First-principles data

DFT-r2SCAN predicts that ZrIr2In (space group P4/mmm) has a conventional cell volume (4 atoms) of 68.56 Å³.
MACE-MPA-0+D3(BJ) (machine-learned potential) predicts that Bi3SrBa3LiO12 (space group R-3m, no. 166) has a conventional cell volume (hexagonal axes) of 922.8 Å³ and a number of atoms in the cell of 60.
vdW-DF-C09 gives GaFeMnMo (space group F-43m, no. 216) a conventional cell volume of 197.0 Å³ and a number of atoms in the cell of 16.
PBE+D3(BJ) predicts that In2S3 (space group R-3m, no. 166) has a conventional cell volume (hexagonal axes, Z = 3) of 331.4 Å³.
r²SCAN+rVV10 predicts that AuLiF6 (space group R-3, no. 148) has a conventional cell volume (hexagonal axes, 24 atoms) of 278.6 Å³.
DFT-r2SCAN gives CuY2Ge6 (space group Amm2, no. 38) a conventional cell volume (Z = 2) of 349.9 Å³.
DFT-PBEsol gives InAu2Tb (space group Fm-3m, no. 225) a conventional cell volume (16 atoms) of 328.2 Å³.
DFT-PBE predicts that Pd4SiGe3 (space group Pm, no. 6) has a conventional cell volume of 129.7 Å³, a number of formula units Z of 1 and a volume per atom of 16.21 Å³.